First-principles data

- Ba2Pd6SiSb (R-3m): DFT (r2SCAN) total DOS at the Fermi energy calculated with SOC 0.41 per eV per atom
- Li3MnU3S8 (R-3m): DFT (r2SCAN) total DOS at the Fermi energy calculated with SOC 0.29 per eV per atom